DFT results

We ran r2SCAN+rVV10 with HSE06 band edges on the H vacancy in C6H4Ag2N2O5 (P21/c, No. 14) (Wyckoff 4e, x = 0.16, y = 0.51, z = 0.37, equilibrated with the competing phases the compound would decompose into) and found that its formation energy in the +1 charge state with the Fermi level at the valence band maximum is 0.82 eV, its formation energy in the 0 charge state with the Fermi level at the valence band maximum is 1.39 eV and its formation energy in the -1 charge state with the Fermi level at the valence band maximum is 2.97 eV.
When Mo on the S site in 3R-MoS2 (at (0, 0, 0.25) on Wyckoff site 3a, growth optimized to form this defect) is calculated with r2SCAN+rVV10 with HSE06 band edges, the formation energy in the +2 charge state with the Fermi level at the valence band maximum is 3.19 eV, the formation energy in the +1 charge state with the Fermi level at the valence band maximum is 2.68 eV, the formation energy in the 0 charge state with the Fermi level at the valence band maximum is 3.22 eV, the formation energy in the -1 charge state with the Fermi level at the valence band maximum is 4.08 eV and the formation energy in the -2 charge state with the Fermi level at the valence band maximum is 6.38 eV.
When the Cl vacancy in Cd2AsCl2 (P21/c, No. 14) (Wyck. 4e, frac. coords 0.42 0.2 0.92, defect's lowest-energy growth limit) is calculated with r2SCAN+rVV10 with HSE06 band edges, the formation energy in the +1 charge state with the Fermi level at the valence band maximum is 0.01 eV and the formation energy in the -1 charge state with the Fermi level at the valence band maximum is 1.97 eV.
We ran r2SCAN+rVV10 with HSE06 band edges on Se vacancy in wurtzite MgSe (P63mc) (in the growth that favours it most) (remark: further charges may be stable) and found that its formation energy in the +2 charge state with the Fermi level at the valence band maximum is -2.39 eV, its formation energy in the +1 charge state with the Fermi level at the valence band maximum is -0.37 eV, its formation energy in the 0 charge state with the Fermi level at the valence band maximum is 1.62 eV, its formation energy in the -1 charge state with the Fermi level at the valence band maximum is 5.40 eV and its formation energy in the -2 charge state with the Fermi level at the valence band maximum is 9.83 eV.
When Co vacancy in CoSbS3 (Pnma) (in the growth that favours it most) is calculated with r2SCAN with HSE06 band edges (remark: further charges may be stable), the formation energy in the +3 charge state with the Fermi level at the valence band maximum is 2.33 eV, the formation energy in the +2 charge state with the Fermi level at the valence band maximum is 1.40 eV, the formation energy in the +1 charge state with the Fermi level at the valence band maximum is 1.57 eV, the formation energy in the 0 charge state with the Fermi level at the valence band maximum is 1.71 eV, the formation energy in the -1 charge state with the Fermi level at the valence band maximum is 2.07 eV and the formation energy in the -3 charge state with the Fermi level at the valence band maximum is 3.38 eV.
We ran r2SCAN with HSE06 band edges on a Tb-for-Ag substitution in AgCu2PSe4 (I-42m, No. 121) (in the growth limit that most favours this defect) (remark: further charges may be stable) and found that its formation energy in the +2 charge state with the Fermi level at the valence band maximum is 1.20 eV, its formation energy in the +1 charge state with the Fermi level at the valence band maximum is 1.82 eV and its formation energy in the 0 charge state with the Fermi level at the valence band maximum is 2.49 eV.
We ran r2SCAN with HSE06 band edges on the La self-interstitial in orthorhombic La2TiO5 (in the growth limit that most favours this defect) (remark: further charges may be stable) and found that its formation energy in the +3 charge state with the Fermi level at the valence band maximum is -9.10 eV, its formation energy in the +2 charge state with the Fermi level at the valence band maximum is -5.28 eV and its formation energy in the +1 charge state with the Fermi level at the valence band maximum is -1.33 eV.
We ran r2SCAN with HSE06 band edges on Ge on the Zn site in clinopyroxene CaZnGe2O6 (in the growth limit that most favours this defect) and found that its formation energy in the +2 charge state with the Fermi level at the valence band maximum is -5.25 eV and its formation energy in the 0 charge state with the Fermi level at the valence band maximum is 1.98 eV.
When the Bi vacancy in BiSb3Te6 (Cm, No. 8) (in the growth limit that most favours this defect) is calculated with r2SCAN+rVV10 with HSE06 band edges, the formation energy in the +1 charge state with the Fermi level at the valence band maximum is 1.25 eV, the formation energy in the 0 charge state with the Fermi level at the valence band maximum is 0.98 eV, the formation energy in the -1 charge state with the Fermi level at the valence band maximum is 0.98 eV, the formation energy in the -2 charge state with the Fermi level at the valence band maximum is 0.99 eV and the formation energy in the -3 charge state with the Fermi level at the valence band maximum is 1.00 eV.
We ran r2SCAN with HSE06 band edges on Ge on the Bi site in eulytine-type Bi4Ge3O12 (in the growth limit that most favours this defect) and found that its formation energy in the +1 charge state with the Fermi level at the valence band maximum is -0.04 eV, its formation energy in the 0 charge state with the Fermi level at the valence band maximum is 2.03 eV and its formation energy in the -1 charge state with the Fermi level at the valence band maximum is 4.19 eV.
When Be on B's site in SrB2O4 (Pbcn) (in the growth that favours it most) is calculated with r2SCAN with HSE06 band edges, the formation energy in the +1 charge state with the Fermi level at the valence band maximum is 2.37 eV, the formation energy in the 0 charge state with the Fermi level at the valence band maximum is 2.61 eV and the formation energy in the -1 charge state with the Fermi level at the valence band maximum is 4.37 eV.
When a H interstitial defect in Ca3TeO6 (P21/c, No. 14) (in the growth limit that most favours this defect) is calculated with r2SCAN with HSE06 band edges, the formation energy in the +1 charge state with the Fermi level at the valence band maximum is -1.82 eV, the formation energy in the 0 charge state with the Fermi level at the valence band maximum is 2.41 eV and the formation energy in the -1 charge state with the Fermi level at the valence band maximum is 6.20 eV.
We ran r2SCAN with HSE06 band edges on a F-for-O substitution in tetragonal Er2Ge2O7 (Wyckoff position 8b at (0.03, 0.08, 0.87), most favourable chemical potential limit for the defect) and found that its formation energy in the +1 charge state with the Fermi level at the valence band maximum is -2.50 eV, its formation energy in the 0 charge state with the Fermi level at the valence band maximum is 1.96 eV and its formation energy in the -1 charge state with the Fermi level at the valence band maximum is 5.71 eV.
We ran r2SCAN with HSE06 band edges on a F-for-O substitution in Na4MgTeO6 (C2, No. 5) (Wyckoff position 4c at (0.24, 0.35, 0.71), growth conditions giving the defect its lowest formation energy) and found that its formation energy in the +1 charge state with the Fermi level at the valence band maximum is -1.80 eV, its formation energy in the 0 charge state with the Fermi level at the valence band maximum is 1.53 eV and its formation energy in the -1 charge state with the Fermi level at the valence band maximum is 5.26 eV.
We ran r2SCAN with HSE06 band edges on Cl on O's site in La4SiO8 (Pnma) (site 8d at 0.0 0.51 0.26, in the growth that favours it most) and found that its formation energy in the +1 charge state with the Fermi level at the valence band maximum is -1.82 eV.
When a Sb-for-Sn substitution in wurtz-kesterite Li2ZnSnSe4 (in the growth limit that most favours this defect) is calculated with r2SCAN with HSE06 band edges, the formation energy in the +1 charge state with the Fermi level at the valence band maximum is -0.71 eV, the formation energy in the 0 charge state with the Fermi level at the valence band maximum is 0.60 eV and the formation energy in the -1 charge state with the Fermi level at the valence band maximum is 2.46 eV.
We ran r2SCAN with HSE06 band edges on Mg on Ga's site in AgGaSiS4 (I-4) (in the growth that favours it most) (remark: further charges may be stable) and found that its formation energy in the +1 charge state with the Fermi level at the valence band maximum is 1.68 eV, its formation energy in the 0 charge state with the Fermi level at the valence band maximum is 1.28 eV and its formation energy in the -1 charge state with the Fermi level at the valence band maximum is 1.88 eV.
We ran r2SCAN with HSE06 band edges on F on S's site in Cu2GaAlSe2S2 (C2) (in the growth that favours it most) and found that its formation energy in the +1 charge state with the Fermi level at the valence band maximum is 1.01 eV and its formation energy in the -1 charge state with the Fermi level at the valence band maximum is 3.53 eV.
When the Te vacancy in Hg2CdTe2Se (Cmc21, No. 36) (in the growth limit that most favours this defect) is calculated with r2SCAN+rVV10 with HSE06 band edges (remark: further charges may be stable), the formation energy in the +2 charge state with the Fermi level at the valence band maximum is 0.53 eV and the formation energy in the 0 charge state with the Fermi level at the valence band maximum is 1.14 eV.
When a vanadium-for-Ge substitution in Hg2Ge2AsP3 (C2, No. 5) (in the growth limit that most favours this defect) is calculated with r2SCAN with HSE06 band edges, the formation energy in the +1 charge state with the Fermi level at the valence band maximum is 1.85 eV, the formation energy in the 0 charge state with the Fermi level at the valence band maximum is 1.80 eV, the formation energy in the -1 charge state with the Fermi level at the valence band maximum is 2.26 eV and the formation energy in the -2 charge state with the Fermi level at the valence band maximum is 3.71 eV.
When a Ga-for-Be substitution in zinc-blende BeS (F-43m, No. 216) (in the growth limit that most favours this defect) is calculated with r2SCAN with HSE06 band edges (remark: further charges may be stable), the formation energy in the +1 charge state with the Fermi level at the valence band maximum is -1.58 eV and the formation energy in the -1 charge state with the Fermi level at the valence band maximum is 6.42 eV.
We ran r2SCAN with HSE06 band edges on a C-for-N substitution in Hf2N2S (P-3m1, No. 164) (in the growth limit that most favours this defect) (remark: further charges may be stable) and found that its formation energy in the +3 charge state with the Fermi level at the valence band maximum is 1.76 eV, its formation energy in the +2 charge state with the Fermi level at the valence band maximum is 1.61 eV, its formation energy in the +1 charge state with the Fermi level at the valence band maximum is 1.94 eV, its formation energy in the 0 charge state with the Fermi level at the valence band maximum is 2.11 eV and its formation energy in the -1 charge state with the Fermi level at the valence band maximum is 2.52 eV.
When a Zn-for-Sc substitution in ScRhF6 (R-3, No. 148) (in the growth limit that most favours this defect) is calculated with r2SCAN with HSE06 band edges (remark: further charges may be stable), the formation energy in the +1 charge state with the Fermi level at the valence band maximum is 0.24 eV, the formation energy in the 0 charge state with the Fermi level at the valence band maximum is -0.05 eV and the formation energy in the -1 charge state with the Fermi level at the valence band maximum is 1.69 eV.
When a F-for-O substitution in Mg5CdO6 (C2/m, No. 12) (Wyckoff 8j, (x, y, z) = (0.24, 0.18, 0.24), defect E_f minimized over growth conditions) is calculated with r2SCAN with HSE06 band edges (remark: further charges may be stable), the formation energy in the +1 charge state with the Fermi level at the valence band maximum is -1.78 eV and the formation energy in the -1 charge state with the Fermi level at the valence band maximum is 7.93 eV.
We ran r2SCAN with HSE06 band edges on the S vacancy in RbIn5S8 (C2/m, No. 12) (4i site at (0.33, 0, 0.02), under the growth conditions most favorable for the defect) and found that its formation energy in the +2 charge state with the Fermi level at the valence band maximum is -2.25 eV and its formation energy in the 0 charge state with the Fermi level at the valence band maximum is 1.60 eV.
When a F-for-Se substitution in Mg2CdSeS2 (Cmc21, No. 36) (in the growth limit that most favours this defect) is calculated with r2SCAN+rVV10 with HSE06 band edges (remark: further charges may be stable), the formation energy in the +1 charge state with the Fermi level at the valence band maximum is -0.70 eV and the formation energy in the -1 charge state with the Fermi level at the valence band maximum is 4.14 eV.
We ran r2SCAN with HSE06 band edges on a H interstitial defect in La2MgPtO6 (P21/c, No. 14) (in the growth limit that most favours this defect) and found that its formation energy in the +1 charge state with the Fermi level at the valence band maximum is -0.24 eV, its formation energy in the 0 charge state with the Fermi level at the valence band maximum is 2.37 eV and its formation energy in the -1 charge state with the Fermi level at the valence band maximum is 4.51 eV.
When the O vacancy in BaSnGe3O9 (P-6c2, No. 188) (Wyckoff 6k, (x, y, z) = (0.4, 0.27, 0.25), lowest defect E_f over the allowed chemical potential range) is calculated with r2SCAN with HSE06 band edges (remark: further charges may be stable; The perfect crystal gains by a distortion that a defect or a carrier set off in another calculation, so it is probably unstable at 0 K, and these numbers are for the undistorted form), the formation energy in the +1 charge state with the Fermi level at the valence band maximum is -0.91 eV and the formation energy in the 0 charge state with the Fermi level at the valence band maximum is 0.61 eV.
When Al on the Zn site in defect chalcopyrite ZnAl2Se4 (in the growth limit that most favours this defect) is calculated with r2SCAN with HSE06 band edges (remark: further charges may be stable), the formation energy in the +1 charge state with the Fermi level at the valence band maximum is -2.03 eV and the formation energy in the -1 charge state with the Fermi level at the valence band maximum is 4.15 eV.
We ran r2SCAN with HSE06 band edges on the Cu vacancy in LaCuS2 (P21/c, No. 14) (in the growth limit that most favours this defect) (remark: further charges may be stable) and found that its formation energy in the -1 charge state with the Fermi level at the valence band maximum is 0.83 eV.
We ran r2SCAN with HSE06 band edges on the Ba vacancy in BaSr2AlO4F (I4/mcm, No. 140) (in the growth limit that most favours this defect) and found that its formation energy in the +2 charge state with the Fermi level at the valence band maximum is 4.95 eV, its formation energy in the 0 charge state with the Fermi level at the valence band maximum is 3.97 eV, its formation energy in the -1 charge state with the Fermi level at the valence band maximum is 4.11 eV and its formation energy in the -2 charge state with the Fermi level at the valence band maximum is 5.52 eV.
When the Ti self-interstitial in Mg2Ti3O8 (P63mc, No. 186) (in the growth limit that most favours this defect) is calculated with r2SCAN with HSE06 band edges (remark: further charges may be stable), the formation energy in the +4 charge state with the Fermi level at the valence band maximum is -15.04 eV and the formation energy in the +2 charge state with the Fermi level at the valence band maximum is -6.96 eV.